Simulation summary

formula  symmetry  method  result
Sr$_2$Se$_3$  C2/c, no. 15  r2SCAN+rVV10  n-type DOS effective mass 2.6 m0; conduction-band effective DOS at room temperature 1.1e+20 per cm³; spacing of the two lowest CBs 0.00 eV; hole effective mass m$_h$* 1.2 m0; effective hole mass for density of states calculations 5.1 m0; effective density of states at the valence band edge at room temperature 2.9e+20 per cm³
CsLaGe2Br8  P-1  r2SCAN+rVV10  n-type DOS effective mass 2.3 m0; conduction-band effective DOS at room temperature 8.9e+19 per cm³; spacing of the two lowest CBs 0.18 eV; hole effective mass m$_h$* 2.4 m0; effective hole mass for density of states calculations 3.2 m0; effective density of states at the valence band edge at room temperature 1.4e+20 per cm³
Sr$_8$As$_5$I  I$\bar{4}$, no. 82  r2SCAN+rVV10  n-type DOS effective mass 3.9 m0; conduction-band effective DOS at room temperature 1.9e+20 per cm³; spacing of the two lowest CBs 0.01 eV; hole effective mass m$_h$* 0.84 m0; effective hole mass for density of states calculations 1.3 m0; effective density of states at the valence band edge at room temperature 3.9e+19 per cm³
RuLa$_2$BaO$_7$  P2$_1$/c, no. 14  r2SCAN  n-type DOS effective mass 9.8 m0; conduction-band effective DOS at room temperature 7.7e+20 per cm³; energy distance to the next-lowest conduction band with the same spin orientation 0.01 eV; hole effective mass m$_h$* 13 m0; effective hole mass for density of states calculations 9.8 m0; effective density of states at the valence band edge at room temperature 7.7e+20 per cm³
IrRbF$_6$  R$\bar{3}$m, no. 166  r2SCAN  n-type DOS effective mass 41 m0; conduction-band effective DOS at room temperature 6.5e+21 per cm³; energy distance to the next-lowest conduction band with the same spin orientation 0.00 eV; effective hole mass for density of states calculations 41 m0; effective density of states at the valence band edge at room temperature 6.5e+21 per cm³; spacing between the uppermost valence band and the next one of like spin 0.52 eV
K2MoO3S  C2/m  r2SCAN  n-type DOS effective mass 7.6 m0; conduction-band effective DOS at room temperature 5.2e+20 per cm³; spacing of the two lowest CBs 0.00 eV; hole effective mass m$_h$* 4.1 m0; effective hole mass for density of states calculations 6.4 m0; effective density of states at the valence band edge at room temperature 4.1e+20 per cm³
Gd5Y11O24  P1  r2SCAN  n-type DOS effective mass 0.52 m0; conduction-band effective DOS at room temperature 9.4e+18 per cm³; energy distance to the next-lowest conduction band with the same spin orientation 0.40 eV; E$_{CBM}$(opposite spin) − E$_{CBM}$ 0.02 eV; hole effective mass m$_h$* 6.5 m0; effective hole mass for density of states calculations 4.9 m0
Ta$_4$TiBa$_3$O$_{15}$  Pc, no. 7  r2SCAN  n-type DOS effective mass 2.7 m0; conduction-band effective DOS at room temperature 1.1e+20 per cm³; spacing of the two lowest CBs 0.00 eV; hole effective mass m$_h$* 3.3 m0; effective hole mass for density of states calculations 5.7 m0; effective density of states at the valence band edge at room temperature 3.4e+20 per cm³
Co$_2$AsO$_5$H  Pnnm, no. 58  r2SCAN+U  n-type DOS effective mass 0.45 m0; conduction-band effective DOS at room temperature 7.5e+18 per cm³; energy distance to the next-lowest conduction band with the same spin orientation 0.54 eV; hole effective mass m$_h$* 2.9 m0; effective hole mass for density of states calculations 4.2 m0; effective density of states at the valence band edge at room temperature 2.1e+20 per cm³
PdTlFr$_2$F$_6$  Fm$\bar{3}$m, no. 225  r2SCAN  n-type DOS effective mass 2.8 m0; conduction-band effective DOS at room temperature 1.2e+20 per cm³; energy distance to the next-lowest conduction band with the same spin orientation 0.49 eV; hole effective mass m$_h$* 1.1 m0; effective hole mass for density of states calculations 1.6 m0; effective density of states at the valence band edge at room temperature 5e+19 per cm³
KRhH2F8  P-1  r2SCAN+rVV10  n-type DOS effective mass 25 m0; conduction-band effective DOS at room temperature 3.1e+21 per cm³; energy distance to the next-lowest conduction band with the same spin orientation 0.13 eV; hole effective mass m$_h$* 11 m0; intralayer hole effective mass 22 m0; effective hole mass for density of states calculations 14 m0
ScCd$_2$NaF$_8$  Cmmm, no. 65  r2SCAN  n-type DOS effective mass 0.60 m0; conduction-band effective DOS at room temperature 1.2e+19 per cm³; spacing of the two lowest CBs 1.63 eV; hole effective mass m$_h$* 4.4 m0; effective hole mass for density of states calculations 12 m0; effective density of states at the valence band edge at room temperature 1.1e+21 per cm³
PdCa$_2$O$_3$  Immm, no. 71  r2SCAN  n-type DOS effective mass 1.3 m0; conduction-band effective DOS at room temperature 3.8e+19 per cm³; spacing of the two lowest CBs 3.02 eV; hole effective mass m$_h$* 1.6 m0; effective hole mass for density of states calculations 4.7 m0; effective density of states at the valence band edge at room temperature 2.6e+20 per cm³
C23H14N2  P21  r2SCAN+rVV10  n-type DOS effective mass 7.7 m0; conduction-band effective DOS at room temperature 5.4e+20 per cm³; spacing of the two lowest CBs 0.00 eV; hole effective mass m$_h$* 5.0 m0; effective hole mass for density of states calculations 6.8 m0; effective density of states at the valence band edge at room temperature 4.5e+20 per cm³
C$_{12}$H$_{12}$Ho$_2$N$_2$O$_{16}$  P$\bar{1}$, no. 2  r2SCAN+rVV10  n-type DOS effective mass 13 m0; conduction-band effective DOS at room temperature 1.2e+21 per cm³; spacing of the two lowest CBs 0.22 eV; hole effective mass m$_h$* 7.3 m0; effective hole mass for density of states calculations 7.4 m0; effective density of states at the valence band edge at room temperature 5.1e+20 per cm³
RhAsP  P21  r2SCAN  n-type DOS effective mass 3.5 m0; conduction-band effective DOS at room temperature 1.7e+20 per cm³; spacing of the two lowest CBs 0.00 eV; hole effective mass m$_h$* 0.42 m0; effective hole mass for density of states calculations 0.98 m0; effective density of states at the valence band edge at room temperature 2.4e+19 per cm³